First-principles data

| Formula | Symmetry | Functional | Remark | Result |
|---|---|---|---|---|
| GeBiSbS4 | I-4m2 | PBE | - | cell volume V 348.2 Å³; number of atoms in the cell 14; volume per atom 24.87 Å³ |
| Sn4Ge8SeS3Te8 | P3m1 | PET-MAD-S 1.6 (machine-learned potential) | - | cell volume V 663.5 Å³; number of formula units Z 1 |
| KLiTa2O6 | R32 | PBEsol | - | cell volume V (hexagonal axes) 358.9 Å³; number of formula units Z 3 |
| In2PSb | R3m | PBEsol | - | cell volume V (hexagonal axes) 358.1 Å³; number of formula units Z 3; volume per atom 29.84 Å³ |
| B20 FeSi | - | SevenNet-0 (machine-learned potential) | - | cell volume V (Z = 4) 88.01 Å³ |
| AgAuCu4 | C2/m | PET-MAD-S 1.6 (machine-learned potential) | - | cell volume V (24 atoms) 325.8 Å³ |
| NaBaLaTe3 | Cmcm | PBE | - | cell volume V 885.8 Å³; number of formula units Z 4; volume per atom 36.91 Å³ |
| Al2Cr2C3 | C2/m | SevenNet-l3i5 (machine-learned potential) | - | cell volume V 143.3 Å³; number of formula units Z 2 |
| Hg2Pd3NbSe6 | P-3m1 | r2SCAN | - | cell volume V (Z = 1) 265.7 Å³ |
| Mn3Si | Fm-3m | PBEsol | doubtful | cell volume V 172.4 Å³; number of atoms in the cell 16; volume per atom 10.78 Å³ |
| K2Mo3O10 | C2/c | r²SCAN+D3 | - | cell volume V 949.8 Å³; number of atoms in the cell 60; volume per atom 15.83 Å³ |
| TaTi3Si4 | Cmc21 | PBEsol | - | cell volume V 467.6 Å³; number of atoms in the cell 32 |
| Cd8Se3Te5 | P3m1 | SevenNet-0 (machine-learned potential) | - | cell volume V (16 atoms) 543.7 Å³; volume per atom 33.98 Å³ |
| La6Cu2Al | Immm | r2SCAN | - | cell volume V 1086 Å³; number of formula units Z 4; volume per atom 30.18 Å³ |
| Lu2GeI2 | R-3m | vdW-DF3-opt2 | - | cell volume V (hexagonal axes) 454.5 Å³; number of formula units Z 3 |
| CeTh7O16 | C2/m | r2SCAN | - | cell volume V 696.0 Å³; number of atoms in the cell 48 |
| orthorhombic BeSiN2 | Pna21 | r²SCAN+rVV10 | - | cell volume V 132.8 Å³; number of formula units Z 4 |
| Sc2InGaN4 | Pm | r2SCAN | - | cell volume V 112.0 Å³; number of formula units Z 1 |
| KICl2 | Pnma | r²SCAN+rVV10 | - | cell volume V (Z = 4) 484.2 Å³ |
| PtCoO2 | R-3m | r2SCAN | - | cell volume V (hexagonal axes, 12 atoms) 122.8 Å³ |
| Rb2SnAs2O6 | R-3m | r²SCAN+rVV10 | - | cell volume V (hexagonal axes, 33 atoms) 524.7 Å³ |
| HfZrTiTe3S3 | P1 | rVV10 | - | cell volume V 241.5 Å³; number of formula units Z 1 |
| NaOH·3H2O | Pc | r2SCAN | - | cell volume V 183.1 Å³; number of atoms in the cell 24 |
| Sc2BiSbTe6 | Pm | SevenNet-0+D3(BJ) (machine-learned potential) | - | cell volume V (Z = 1) 303.4 Å³ |